Computed values

Task: estimate the BEEF-vdW result for H2Mg2O3 (P-3m1).
Answer: unit cell volume 65.35 Å³, number of atoms in the cell 7 and volume per atom 9.335 Å³

Task: estimate the PBE result for praseodymium nickel germanide (PrNi4Ge) (Cmmm).
Answer: unit cell volume 177.7 Å³ and number of formula units Z 2

Task: estimate the r2SCAN result for NiPt3 (P4/mmm).
Answer: unit cell volume (Z = 1) 56.92 Å³ and volume per atom 14.23 Å³

Q: What does SevenNet-l3i5 (machine-learned potential) give for MgGeZn4O6 (P3)?
A: The unit cell volume (Z = 1) is 158.3 Å³.

Task: estimate the r²SCAN+rVV10 result for CuLiP6O16 (P1).
Answer: unit cell volume (24 atoms) 280.8 Å³

Q: What does RPBE give for cubic calcium zirconium trioxide (Pm-3m)?
A: The unit cell volume is 72.35 Å³, the number of atoms in the cell is 5 and the volume per atom is 14.47 Å³.

Q: What does LDA give for Sn2GeC (Pm)?
A: The unit cell volume (12 atoms) is 243.7 Å³ and the volume per atom is 20.30 Å³.

Task: estimate the PBE result for monoclinic digallium trisulfide (Cc).
Answer: unit cell volume (Z = 4) 457.1 Å³ and volume per atom 22.86 Å³

Q: What does r2SCAN give for yttrium silver selenide (YAgSe2) (Pnma)?
A: The unit cell volume is 410.7 Å³, the number of atoms in the cell is 16 and the volume per atom is 25.67 Å³.

Task: estimate the LAK result for CoPt intermetallic (Pm-3m).
Answer: unit cell volume 29.02 Å³ and number of formula units Z 1

Task: estimate the HSE06 result for Mg2CdNi3Zn2 (Immm).
Answer: unit cell volume (16 atoms) 226.4 Å³

Task: estimate the PBE result for SbHF2 (P4/mmm).
Answer: unit cell volume 80.61 Å³ and number of atoms in the cell 4

Q: What does r2SCAN give for Hf2Co2Al (Immm)?
A: The unit cell volume is 154.7 Å³ and the number of atoms in the cell is 10.

Q: What does PBEsol give for niobium tungsten ruthenium carbide (Nb2W2RuC5) (P3m1)?
A: The unit cell volume is 105.4 Å³ and the number of atoms in the cell is 10.

Q: What does LDA give for cuprite-type Ag2O (Pn-3m)?
A: The unit cell volume is 99.70 Å³ and the number of formula units Z is 2.

Q: What does r2SCAN give for Pd2AgAl (P4/mmm)?
A: The unit cell volume is 60.22 Å³ and the number of atoms in the cell is 4.

Q: What does PET-OMat-S (machine-learned potential) give for WVO4 (I-4m2)?
A: The unit cell volume is 152.9 Å³ and the number of atoms in the cell is 12.

Q: What does SevenNet-l3i5 (machine-learned potential) give for Zr4C2PO (R-3m)?
A: The unit cell volume (hexagonal axes, Z = 3) is 346.2 Å³ and the volume per atom is 14.42 Å³.

Q: What does HSE06 give for niobium molybdenum silicide (NbMo2Si6) (C222)?
A: The unit cell volume is 244.2 Å³ and the number of atoms in the cell is 18.

Task: estimate the PBEsol result for strontium cadmium fluoride (SrCd3F8) (Pm-3m).
Answer: unit cell volume (Z = 1) 165.4 Å³

Q: What does MACE-MPA-0 (machine-learned potential) give for mu-phase Ni7Ta6?
A: The unit cell volume (hexagonal axes) is 543.9 Å³, the number of formula units Z is 3 and the volume per atom is 13.95 Å³.

Q: What does r²SCAN+rVV10 give for potassium manganese selenide (K2Mn3Se4) (Ibam)?
A: The unit cell volume (Z = 4) is 927.0 Å³.

Q: What does PBE+U give for rubidium nickel vanadium fluoride (RbNiVF6) (Imma)?
A: The unit cell volume is 573.5 Å³ and the number of formula units Z is 4.

Q: What does r2SCAN give for titanium manganese carbide (Ti3MnC4) (Pm-3m)?
A: The unit cell volume (Z = 1) is 78.88 Å³.